| crystal | space group | method | result |
|---|---|---|---|
| Ca1 H6 Ir1 Na1 | #216 | DFT-r2SCAN | Na phonon band center 173 cm⁻¹; Ca phonon band center 183 cm⁻¹; Ir phonon band center 123 cm⁻¹; H phonon band center 1149 cm⁻¹ |
| RaCo2CmO5 | #123 | DFT-HSE06 | calculated band-gap energy 0.00 eV |